Calculated properties

According to Boltzmann equation in PET-MAD, on a structure that the potential relaxed and DFT didn't, LuBiGa2Mo2O12 (Pc) (temperature: 300) has a mean lattice thermal conductivity at 300 K by the Boltzmann equation in a learned potential of 2.35 W/(m K), a mean lattice thermal conductivity with one isotope of each element at 300 K by the Boltzmann equation in a learned potential of 2.35 W/(m K), a mean width of the phonons, as a share of their frequency, at 300 K by the Boltzmann equation in a learned potential of 3.17 %, a share of the lattice thermal conductivity that is tunnelling between modes at 300 K by the Boltzmann equation in a learned potential of 28.44 %, a share of the heat-carrying phonons' scattering that is by four-phonon collisions at 300 K by the Boltzmann equation in a learned potential of 6.4 % and a free path beyond which half of the heat is carried at 300 K by the Boltzmann equation in a learned potential of 15.7 nm.
According to HSE06, the (31-1) surface of Ag2TiO3 (C2/c) (ending in half a plane of O over half a plane of O and Ag, from the bulk band edges) has a surface ionization energy of 6.92 eV.
At the HSE06 level, RbKCdTe (F-43m) shows a calculated band gap of 1.96 eV.
According to r2SCAN, a neutral missing Ca atom in Ca3O12Sc2Si3 garnet (Ca-rich conditions) has a unrelaxed formation energy of 11.32 eV and a change of net moment of 2 μB.